DFT results

Sr2CaP4 (No. 43) by r2SCAN+SOC (remark: The undoped crystal's own electrons and holes change the coefficient by 10 μV/K or more up to 10¹⁸ per cm³ at 900 K, and the second set's often at heavier doping and lower temperature too. Those values hang on the gap, and on giving electrons and holes the same relaxation time. r2SCAN usually makes a gap too narrow. HSE06 gives these bands a gap of 1.50 eV) -> undoped conductivity σ along lattice vector a divided by scattering time τ at 600 K 0.00012 ×10¹⁸ per Ω m s, undoped conductivity σ along lattice vector a divided by scattering time τ at 900 K 0.0080 ×10¹⁸ per Ω m s, b-axis electrical conductivity per relaxation time σ/τ of the undoped material at 600 K 0.00036 ×10¹⁸ per Ω m s, b-axis electrical conductivity per relaxation time σ/τ of the undoped material at 900 K 0.022 ×10¹⁸ per Ω m s, undoped conductivity σ along lattice vector c divided by scattering time τ at 600 K 0.00039 ×10¹⁸ per Ω m s, undoped conductivity σ along lattice vector c divided by scattering time τ at 900 K 0.022 ×10¹⁸ per Ω m s
Cu2O (copper(I) oxide) (No. 141), (001) face, top layer Cu, then O, from the bulk band edges by r2SCAN -> valence band maximum below the vacuum level 4.94 eV; vs lab value: Cu2O (Pn-3m): surface ionisation energy = 5.15 eV (photoemission threshold)
Cs3LaF6 (C2/m) by r2SCAN -> DOS effective mass md* of the conduction band 0.52 m_0, conduction-band effective DOS at 300 K 9.4e+18 cm⁻³, energy of the next conduction band above the lowest one 0.88 eV, effective mass of a hole (m*h) 4.2 m_0, density of states effective mass of holes 6.7 m_0, Nv at 300 K 4.4e+20 cm⁻³
VO2 (vanadium dioxide) (No. 12) by r2SCAN+U -> CB effective mass me* at 13° from the a* direction 2.2 m_0, electron effective mass along [010] 2.5 m_0, electron effective mass in a direction tilted 13 degrees from the c axis 6.5 m_0
crystalline AlMo–amorphous alumina interface, with 4.5 O/nm² at the interface by r2SCAN with HSE06 band edges (remark: a learned potential made the glass; doubtful) -> hole Schottky barrier 4.608 eV
Pb7Bi4Te11Se2 (No. 12) by r2SCAN+rVV10 -> magnetic moment per atom 0.00 μB/atom
Cu3Rh4Ge2 (P-3m1) by PBEsol -> E_form -0.29 eV/atom
Ca2YAu2AgIn3 (No. 38), (010) face, 13.5 Å film by MACE-MPA-0 (machine-learned potential) -> E_surf 0.77 J m⁻²
CaMnGe3 (No. 194) by r2SCAN -> interband part of Im ε(ω) at a photon energy of 3 eV 19, interband part of Im ε(ω) at a photon energy of 5 eV 7.8
KTlI2 (R-3m), at 2 GPa by DD-RSH-CAM -> calculated minimum direct band gap 4.354 eV
Tl2GeIBr3 (I4mm) by r2SCAN+rVV10 shifted to the HSE06 gap -> calculated offset of the absorption onset above the band gap 0.01 eV, photon energy at which the direct absorption coefficient reaches 10 μm⁻¹ 2.38 eV, 589 nm absorption coefficient due to k-conserving transitions 9.1 per μm, ideal solar cell efficiency for a 0.5 μm thick absorber with direct absorption only 32.3 %
(P3N5H5Cl4)(P2O2NCl4) (P-1) by r2SCAN+rVV10 -> NN N–H separation 1.02 Å, NN P–O separation 1.48 Å, NN P–N separation 1.56 Å, NN P–Cl separation 1.99 Å
RbPuO4 (No. 14) by r2SCAN shifted to the HSE06 gap -> refractive index in the long-wavelength limit 2.06, electronic part of the relative permittivity (εel) 4.25, refractive index at a wavelength of 589 nm 2.16, Δn(λ → ∞) 0.087, optical birefringence at 589 nm 0.129, V-number 12
tetragonal RbAgO(110) deposited on tetragonal barium trisulfide (100) by r2SCAN+rVV10 with HSE06 band edges -> valence band step from BaS3 to RbAgO 1.36 eV, conduction band step from BaS3 to RbAgO 1.79 eV
Sn7Nb12O44 (No. 2), (1-10) face by r2SCAN (remark: may be polar) -> E_surf 1.13 J m⁻²
C8H18N4O6 (No. 14), at 0.5 GPa by rVV10 (remark: doubtful) -> electron effective mass 4.30 m_0
ordered CuInTe1.5S0.5 (No. 5), F incorporated on the S sublattice (F_S) by r2SCAN+rVV10 with HSE06 band edges (remark: further charges may be stable) -> transition level ε(−/+) measured from the VBM 0.51 eV, transition level ε(−/+) measured down from the CBM 0.48 eV
amorphous ZnSnO3, Ge on Zn's site, mean over sites by HSE06 (remark: this method failed its lab check; a learned potential made the glass; often metastable) -> transition level ε(0/2+) measured from the VBM 2.69 eV, transition level ε(0/2+) measured down from the CBM -0.18 eV
Sr2Pd4Zn3Ga (No. 115) by r2SCAN -> interband part of Im ε(ω) at a photon energy of 0.5 eV 83, interband part of Im ε(ω) at a photon energy of 0.75 eV 56, interband part of Im ε(ω) at a photon energy of 1 eV 42, interband part of Im ε(ω) at a photon energy of 1.25 eV 28, interband part of Im ε(ω) at a photon energy of 1.5 eV 20, interband part of Im ε(ω) at a photon energy of 2 eV 12
orthorhombic BaB2Se6(001) deposited on cubic indium antimonide (110) by r2SCAN+rVV10 with HSE06 band edges -> valence band step from InSb to BaB2Se6 -0.99 eV, conduction band step from InSb to BaB2Se6 1.51 eV
Ir2PdSi2 (No. 127), (100) face, 7.0 Å film by LDA -> work function Φ 5.30 eV
TaNi2Se6 (No. 12) by r2SCAN+SOC -> m_orb(Ta) for M ∥ b -0.026 Bohr magnetons
BaCaAu2In (I-4m2) by r2SCAN -> wavelength of the reflectance dip 510 nm, reflectance at the dip 49 %
TaMoN (No. 129) by BEEF-vdW -> bulk elastic modulus 297 GPa